DFT results

Cr7Ge (P4/mmm, tetragonal) / r2SCAN / volume of the conventional unit cell (Z = 1) 104.5 Å³
PtSb2 (Pnnm, orthorhombic) / r2SCAN+rVV10 / unit cell volume (6 atoms) 141.3 Å³
Ca3Mg (Pm-3m, cubic) / r2SCAN / unit cell volume 147.1 Å³ / number of atoms in the cell 4
baddeleyite-type TiO2 (P2_1/c, monoclinic) / r2SCAN / unit-cell volume 116.0 Å³ / number of formula units Z 4 / volume per atom 9.670 Å³
AuIn (P3m1) / PW91 / unit cell volume (Z = 2) 96.91 Å³ / volume per atom 24.23 Å³
cubic Hf3N4 (I-43d) / r2SCAN0 / conventional cell volume 299.3 Å³ / number of formula units Z 4
RhIr (P-3m1, trigonal) / HSE06 / unit cell volume 55.09 Å³ / number of formula units Z 2 / volume per atom 13.77 Å³
SiC (P3m1, trigonal) / Tersoff (force field) / cell volume V (12 atoms) 125.0 Å³